Simulation summary

Calculations on RaSrTa2O7 (space group Immm) with r2SCAN shifted to the HSE06 gap yield a n_a(589 nm) of 2.05, a n_b(589 nm) of 2.06 and a refractive index n in the crystallographic c direction at λ = 589 nm of 2.08. With r2SCAN shifted to the HSE06 gap, we obtain for Na4Y3NpS8 (space group R-3m) a n_o(589 nm) of 2.66 and a refractive index n in the crystallographic c direction at λ = 589 nm of 2.20. Calculations on PbIn2PaBr8 (space group P2/m) with r2SCAN+rVV10 shifted to the HSE06 gap yield a refractive index at 589 nm at 35° to the c axis of 1.96, a n_b(589 nm) of 2.03 and a 589 nm refractive index along an indicatrix axis inclined at 39° to a of 2.11. Calculations on BaTm6Ge7O24 (space group P2_1/m) with r2SCAN shifted to the HSE06 gap yield a n_b(589 nm) of 1.78, a refractive index at 589 nm at 19° to the c axis of 1.79 and a 589 nm refractive index along an indicatrix axis inclined at 35° to a of 1.80. Calculations on RbTmMo2O8 (space group C2/c) with r2SCAN shifted to the HSE06 gap yield a refractive index at 589 nm at 62° to the c axis of 2.19, a 589 nm refractive index along an indicatrix axis inclined at 22° to a of 2.24 and a n_b(589 nm) of 2.25. With r2SCAN+U shifted to the HSE06 gap, we obtain for Ba2SrCr2O6 (space group I4/mmm) a n_o(589 nm) of 2.72 and a refractive index n in the crystallographic c direction at λ = 589 nm of 2.08. With r2SCAN+U+rVV10 shifted to the HSE06 gap, we obtain for Ti3OCl7 (space group Cm) a refractive index at 589 nm at 13° to the c axis of 1.92, a 589 nm refractive index along an indicatrix axis inclined at 14° to a of 2.03 and a n_b(589 nm) of 2.09. Calculations on Ag2NpO2(PO4)2 (space group C2/m) with r2SCAN shifted to the HSE06 gap yield a 589 nm refractive index along an indicatrix axis inclined at 11° to a of 1.89, a n_b(589 nm) of 2.14 and a refractive index at 589 nm at 22° to the c axis of 2.20. Calculations on Cu5Mn2(PO4)4(OH)2 (space group P-1) with r2SCAN+U shifted to the HSE06 gap yield a refractive index at 589 nm at 49° to the c axis of 1.81, a 589 nm refractive index along an indicatrix axis inclined at 26° to a of 1.87 and a refractive index at 589 nm at 44° to the c axis of 1.95. Calculations on Hg3GeO2F6 (space group P-3m1) with r2SCAN+rVV10 shifted to the HSE06 gap yield a n_o(589 nm) of 1.81 and a refractive index n in the crystallographic c direction at λ = 589 nm of 1.64. Calculations on Sr3Ga2N4 (space group C2/c) with r2SCAN shifted to the HSE06 gap yield a 589 nm refractive index along an indicatrix axis inclined at 35° to a of 2.45, a refractive index at 589 nm at 32° to the c axis of 2.45 and a n_b(589 nm) of 2.51. With r2SCAN shifted to the HSE06 gap, we obtain for La2TeO6 (space group P2_12_12_1) a n_a(589 nm) of 1.94, a n_b(589 nm) of 1.93 and a refractive index n in the crystallographic c direction at λ = 589 nm of 1.94. With r2SCAN+rVV10 shifted to the HSE06 gap, we obtain for C8H16Cl2CuHg2N8 (space group P-1) a 589 nm refractive index along an indicatrix axis inclined at 46° to a of 1.66, a 589 nm refractive index along an indicatrix axis inclined at 28° to b of 1.66 and a refractive index at 589 nm at 11° to the c axis of 1.79. With r2SCAN+rVV10 shifted to the HSE06 gap, we obtain for C10H17N7O2 (space group P-1) a 589 nm refractive index along an indicatrix axis inclined at 25° to b of 1.54, a 589 nm refractive index along an indicatrix axis inclined at 38° to a of 1.85 and a refractive index at 589 nm at 17° to the c axis of 2.17. Calculations on MgCr3(SO4)6 (space group R3) with r2SCAN+U shifted to the HSE06 gap yield a n_o(589 nm) of 1.35 and a refractive index n in the crystallographic c direction at λ = 589 nm of 1.11. With r2SCAN shifted to the HSE06 gap, we obtain for AgMgF4 (space group P21/c) a refractive index at 589 nm at 28° to the c axis of 1.66, a 589 nm refractive index along an indicatrix axis inclined at 11° to a of 1.70 and a n_b(589 nm) of 1.77.